First-principles data

When Sr5Rh14B10 in Fmmm, No. 69 is calculated with DFT (r2SCAN), the cell volume is 1596 Å³ and the number of atoms in the cell is 116.

We ran r2SCAN+rVV10 on Pr2ErIn3Te6 in C2/m, No. 12 and found that its unit cell volume (24 atoms) is 827.3 Å³.

We ran BEEF-vdW on Al5N2P3 in Imm2, No. 44 and found that its conventional cell volume (20 atoms) is 320.9 Å³.

We ran PET-OMat-S (machine-learned potential) on BaAg2Pb in R-3m and found that its unit-cell volume (hexagonal axes) is 368.5 Å³ and its number of atoms in the cell is 12.